With r²SCAN, we obtain for CuAg2AsS4 (No. 82) an isotopically pure average lattice thermal conductivity at 300 K (r2SCAN, BTE) of 0.43 W/m-K and a four-phonon contribution to the total scattering rate of heat-carrying phonons at 300 K (BTE, r2SCAN) of 38 %.